DFT results

CsKSiTe2S (space group P-1); r2SCAN+rVV10; ΔE_f -1.0 eV atom⁻¹
Pd5Cd (space group Cmmm, no. 65); r2SCAN; real dielectric function ε_1(633 nm) -12; imaginary dielectric function ε_2(633 nm) 18
Gd2AlGe2 (space group C2/c); r2SCAN; bulk elastic modulus 82 GPa
Ba3In(BO3)3 (space group R-3, no. 148), neutral vacancy on the oxygen sublattice (V_{O}), 18f site at (0.05, 0.16, 0.38), O-rich conditions; r2SCAN; unrelaxed formation energy E_f 6.32 eV; Δμ_tot 0.0 Bohr magnetons
Sr2ZnSi (space group Amm2, no. 38); r2SCAN; mean interband ε″ (800–2500 nm) 19
Sc2Rh4Cu2B (space group I4/mmm); r2SCAN; unit cell dimension a 5.715 angstrom; c 7.492 angstrom; crystal density 8.678 g/cm^3; average nearest-neighbor distance ⟨d_NN⟩ 2.196 angstrom
TaV3Si2C2 (space group P3m1, no. 156); PBEsol; ΔE_f -0.6 eV atom⁻¹
HfTiRh2Bi2 (space group Pm, no. 6); r2SCAN; inverse volume compressibility 138 GPa